When trigonal ZrTaTe4 (space group P-3m1) is calculated with r2SCAN+D4, the net magnetization is 0.00 μ_B/atom.
When orthorhombic MnRh6In5 (space group Cmmm) is calculated with r²SCAN, the net magnetization is 0.40 μ_B/atom.
When monoclinic MnGe2F6 (space group C2/c) is calculated with r2SCAN+U+rVV10, the net magnetization is 0.00 μ_B/atom.
We ran r2SCAN+U on Li6CrBr8 (space group I4/mmm) and found that its net magnetization is 0.27 μ_B/atom.
We ran r²SCAN on monoclinic La2RuSn2 (space group C2/m) and found that its net magnetization is 0.08 μ_B/atom.
When orthorhombic Ba3Sr4In4 (space group Immm) is calculated with r²SCAN, the net magnetization is 0.03 μ_B/atom.
We ran HSE on tetragonal MnIr4 (space group I4/m) (remark: not the ground state) and found that its net magnetization is 0.75 μ_B/atom.
We ran HSE on trigonal RbNiSbF6 (space group P3) and found that its net magnetization is 0.22 μ_B/atom.
When FePt5P (space group P4/mmm) is calculated with r²SCAN, the net magnetization is 0.00 μ_B/atom.
We ran GGA-PBEsol on cubic Mn4CoNi7Al4 (space group P-43m) and found that its net magnetization is 1.03 μ_B/atom.
We ran r2SCAN+U on Na5Co3F12 (space group P-62m) and found that its net magnetization is 0.50 μ_B/atom.
When hexagonal TbPdAl (space group P-62m) is calculated with r²SCAN (remark: 4f moments left out), the net magnetization is 0.00 μ_B/atom.